Simulation summary

r2SCAN+U predicts that UNaKF$_6$ [P$\bar{3}$, trigonal] has an energy separation to the next conduction band of the same spin of 0.00 eV, a valence-band density-of-states effective mass of 39 m_e, a valence-band effective DOS at 300 K of 6e+21 per cm³ and an energy separation to the next valence band of the same spin of 0.11 eV.

DFT-r2SCAN predicts that GdAlO3 [Pm-3m] has an energy separation to the next conduction band of the same spin of 0.00 eV, a hole effective mass of 1.5 m_e, a valence-band density-of-states effective mass of 2.9 m_e, a valence-band effective DOS at 300 K of 1.3e+20 per cm³ and an energy separation to the next valence band of the same spin of 0.00 eV.